DFT results

compound; space group; theory; pressure derivative of the highest mode frequency [cm-1/GPa]; Grüneisen parameter γi of the highest-wavenumber mode; lowest Grüneisen parameter among modes from 50 cm-1 upward; modulus of volume elasticity [GPa]
Ga5 W2; P4/mbm, no. 127; DFT (r2SCAN); 2.9; 1.70; 0.4; 156
orthorhombic IrSi; -; DFT (r2SCAN); 1.8; 0.87; 0.3; 215